Calculated properties

Q: What does r2SCAN+rVV10 give for LiCa2CuSb4 in Pm?
A: The unit-cell volume is 194.5 Å³, the number of formula units Z is 1 and the volume per atom is 24.31 Å³.

Task: estimate the r2SCAN+rVV10 result for AuCu3-type ScIn3.
Answer: cell volume (4 atoms) 89.12 Å³

Task: estimate the PBE+D3 result for rhombohedral cesium triiodogermanate.
Answer: volume of the conventional unit cell (hexagonal axes, 15 atoms) 652.4 Å³ and volume per atom 43.49 Å³

Q: What does r2SCAN+rVV10 give for BaPd2P2 in P4/mmm?
A: The volume of the conventional unit cell (Z = 1) is 102.8 Å³.

Task: estimate the DFT (r2SCAN) result for Ni3Fe in I4/mmm, No. 139.
Answer: cell volume 86.72 Å³, number of formula units Z 2 and volume per atom 10.84 Å³

Q: What does MACE-MPA-0 (machine-learned potential) give for Ru2CoAg in P3m1, No. 156?
A: The unit-cell volume (4 atoms) is 56.54 Å³.

Q: What does PBE+D3 give for AuCu3-type TmPt3?
A: The volume of the unit cell is 65.96 Å³, the number of formula units Z is 1 and the volume per atom is 16.49 Å³.

Task: estimate the DFT (r2SCAN) result for Tl3NbO4 in P63, No. 173.
Answer: cell volume (16 atoms) 394.4 Å³ and volume per atom 24.65 Å³

Q: What does hybrid DFT (HSE06) give for Sc2O3 in R-3c?
A: The volume of the unit cell (hexagonal axes, Z = 6) is 348.9 Å³.

Q: What does DFT (PBEsol) give for HfTaVC2 in C2 (remark: doubtful: it relaxed to a cell whose proportions differ from the given one's by over 8%)?
A: The unit cell volume (Z = 2) is 127.8 Å³.

Task: estimate the PET-OMat-S (machine-learned potential) result for CaMgLaGa in F-43m, No. 216.
Answer: cell volume 447.1 Å³, number of formula units Z 4 and volume per atom 27.94 Å³

Task: estimate the vdW-DF-cx result for Rb2AgVS4 in Fddd, No. 70.
Answer: cell volume 1748 Å³ and number of atoms in the cell 64

Q: What does DFT (r2SCAN) give for Lu2TaNbO8 in I-4m2, No. 119?
A: The unit-cell volume is 339.1 Å³, the number of atoms in the cell is 24 and the volume per atom is 14.13 Å³.

Q: What does DFT (PBEsol) give for AlGa3O6 in Cm, No. 8?
A: The unit cell volume is 204.7 Å³ and the number of formula units Z is 2.

Q: What does B3LYP give for wolframite-type MgWO4 in P2/c?
A: The unit cell volume (Z = 2) is 134.2 Å³.

Task: estimate the r2SCAN+rVV10 result for LiBaHTe in P3m1, No. 156.
Answer: unit-cell volume 93.72 Å³ and number of formula units Z 1

Q: What does DFT (r2SCAN) give for KAuCdTe2 in P2/c, No. 13?
A: The unit cell volume (10 atoms) is 349.8 Å³.

Q: What does DFT (LDA) give for Sc3SiN in P4/mbm, No. 127?
A: The unit cell volume (Z = 2) is 155.0 Å³.

Task: estimate the TPSS result for Ir2RhCu in P4mm, No. 99.
Answer: volume of the conventional unit cell (Z = 1) 54.30 Å³

Q: What does PET-OMat-S (machine-learned potential) give for Sr6PtAg in Amm2, No. 38?
A: The volume of the conventional unit cell (Z = 2) is 650.5 Å³.

Task: estimate the MACE-MPA-0 (machine-learned potential) result for Mg4InGaNb2N8 in Pm.
Answer: cell volume 219.2 Å³, number of formula units Z 1 and volume per atom 13.70 Å³

Task: estimate the r2SCAN-L result for Mg2S3O in P21, No. 4.
Answer: cell volume (Z = 2) 194.2 Å³

Task: estimate the PET-OMat-S (machine-learned potential) result for orthorhombic ZnGeN2 in Pna21.
Answer: unit-cell volume 187.9 Å³ and number of atoms in the cell 16

Task: estimate the DFT (r2SCAN) result for Nb4FeSi in P4/mcc, No. 124.
Answer: unit-cell volume 194.2 Å³, number of atoms in the cell 12 and volume per atom 16.18 Å³